First-principles data

r²SCAN predicts that Co7Ti5 (P-3m1, trigonal) has a formation energy of -0.2 eV/atom.
r2SCAN with HSE06 band edges gives N on In's site in In2(CN2)3 (R-3c) (in equilibrium with the phases into which the crystal would decompose) a formation energy with Fermi level at valence band top (charge +2) of 6.61 eV, a formation energy with Fermi level at valence band top (charge +1) of 7.07 eV, a formation energy with Fermi level at valence band top (charge 0) of 7.14 eV, a formation energy with Fermi level at valence band top (charge -1) of 9.03 eV and a formation energy with Fermi level at valence band top (charge -2) of 11.87 eV.
PBEsol predicts that calcium squarate (I41/amd, tetragonal) has a formation energy of -1.2 eV/atom.
r2SCAN+rVV10 shifted to the HSE06 gap gives C8H14N2O9Sr (C2/c, monoclinic) an onset of direct absorption at 1 per μm of 6.11 eV, a calculated onset above band gap of 0.07 eV, an onset of direct absorption at 10 per μm of 6.22 eV, a direct absorption at 589 nm of 0.00 per μm and an efficiency of an ideal solar cell 0.5 μm thick by direct absorption of 0.0 %.
PBE predicts that magnesium bromide (P-3m1, trigonal) has a volume of 31 Å³/atom.
r²SCAN predicts that Mg2Zn3SeS4 (I-4m2) has a formation energy of -1.2 eV/atom.
r²SCAN gives sodium thiosulphate (P21/c, monoclinic) (remark: without LO-TO splitting) a highest zone-center phonon frequency of 1161 cm-1.
r²SCAN predicts that YAlGe (I4/mmm) has a unscreened plasma energy of free electrons of 4.29 eV, a lowest plasmon of 15.56 eV, a sunlight absorbed by an opaque piece of 46 %, a daylight through a 10 nm film of 25 %, a width of hyperbolic range of 0.00 eV and a mean interband ε2 from 800 to 2500 nm of 24.
r²SCAN gives zinc sulphide (P3m1, trigonal) an elastic constant (C11) of 130 GPa, an elastic constant (C12) of 60.0 GPa, an elastic constant (C13) of 45.1 GPa, an elastic constant (C33) of 147 GPa, an elastic constant (C44) of 30.7 GPa and an elastic constant (C14) of 0.0 GPa.
r²SCAN predicts that Ti3Mo2Ga (P4/mmm) has a volume of 16 Å³/atom.
r2SCAN+rVV10 gives Cs2SBr4 (I4/mmm, tetragonal) a mean electron effective mass of 0.76 m_e.
r2SCAN shifted to the HSE06 gap predicts that ZnBa2Se2F2 (P-4m2, tetragonal) has a refractive index at long wavelengths of 2.15, an electronic permittivity of 4.62, a refractive index at 589 nm of 2.25, a birefringence at long wavelengths of 0.094, a birefringence at 589 nm of 0.121 and a Abbe number of 14.
r2SCAN+rVV10 predicts that a-ZrO2-Nb2O5 (molar ratio 87:13) (remark: a learned potential made the glass) has a Cahill-Pohl minimum thermal conductivity at 300 K of 1.0 W/(m K), a Cahill-Pohl minimum thermal conductivity at high temperature of 1.2 W/(m K), a longitudinal speed of sound of 5.73 km/s and a transverse speed of sound of 2.93 km/s.
HSE06 gives the complex formed by a substitutional Zn impurity at the Ga site and a Ga monovacancy in CuAu-I ordered In0.5Ga0.5As (atomically ordered alloy) (remark: Zn_Ga–v_Ga(-1) can rearrange into a lower defect; Zn_Ga–v_Ga(-2) is lower with its parts further apart; the host may rearrange around Zn_Ga–v_Ga(-2); Zn_Ga–v_Ga can rearrange into a lower defect) a transition level above valence band (-1/-2) of 0.12 eV and a transition level below conduction band (-1/-2) of 0.51 eV.
r²SCAN gives Sn2NbHf3C2 (P3m1, trigonal) a formation energy of -0.7 eV/atom.
r2SCAN+rVV10 gives Pmmn Cu3Al(100) on R-3 NiTiO3(0001) a shortest distance across of 1.85 Å and an interface dipole of 1.05 eV.
HSE06 predicts that GaLi2F5 (P4/mmm, tetragonal) has a volume of 14 Å³/atom.
r²SCAN predicts that the (110) surface of V5S4 (I4/m) (ending in S over V) has an outer atoms move out from slab middle (S) of 0.06 Å.
r²SCAN predicts that Pd6Mn2Sb (C2/m, monoclinic) has a mean Bader basin volume (Mn) of 11.1 Å³, a mean Bader basin volume (Pd) of 16.6 Å³ and a mean Bader basin volume (Sb) of 18.3 Å³.
r2SCAN+U predicts that CrMgBaF7 (P21/c, monoclinic) has a nearest neighbours (Cr–F) of 1.87 Å, a nearest neighbours (Mg–F) of 1.89 Å and a nearest neighbours (Ba–F) of 2.59 Å.
r²SCAN gives RhCo2Cr (I-4m2, tetragonal) a bulk modulus of 175 GPa.
r²SCAN gives BaAuZn (Immm) a mean Bader charge (Ba) of 1.27 e, a mean Bader charge (Au) of -1.07 e and a mean Bader charge (Zn) of -0.20 e.
r²SCAN gives SnPdNiLaAs (P4/nmm, tetragonal) a resistivity times mean free path along worst axis of 72.7 ×10⁻¹⁶ Ω m².
r2SCAN+rVV10 predicts that a-C45H8N26Si21 (density 2.887 g/cm³) (remark: a learned potential made the glass; the alloy has partly unmixed) has a harmonic heat capacity (500 K) of 1.10 J/(g K) and a harmonic heat capacity (600 K) of 1.22 J/(g K).